1. Ca2CdO3 (Immm): r²SCAN+rVV10 cell volume 160.1 Å³, number of atoms in the cell 12
2. Mo₃Nb₂Al (Cmmm): r2SCAN meta-GGA unit cell volume 194.8 Å³, number of atoms in the cell 12
3. IrSe₂ (P1̄): r²SCAN+rVV10 cell volume V 128.2 Å³, number of atoms in the cell 6
4. Al₃In₂BN₆ (Cm): SevenNet-0 (machine-learned potential) volume of the conventional unit cell 272.3 Å³, number of formula units Z 2
5. W₄SeS₃Te₄ (Cm): r²SCAN+D3(BJ) unit cell volume (24 atoms) 544.6 Å³
6. tetragonal ZnF₂: PBE+U cell volume (6 atoms) 69.66 Å³
7. Co₂PrB₂ (I4/mmm): r2SCAN meta-GGA unit-cell volume (Z = 2) 128.7 Å³
8. SnIn₂Te (I4̄2d): r2SCAN meta-GGA unit cell volume 585.3 Å³, number of formula units Z 4